{"compound": "Tl3BiAs2", "space_group": "P3m1", "method": "DFT-r2SCAN", "crystal density [g cm⁻³]": 9.30, "E_coh per atom [eV/atom]": 2.33, "density of states at the Fermi energy [per eV per atom]": 0.372}
{"compound": "KAgPtF6", "space_group": "P312", "method": "DFT-r2SCAN", "crystal density [g cm⁻³]": 4.78, "E_coh per atom [eV/atom]": 3.52}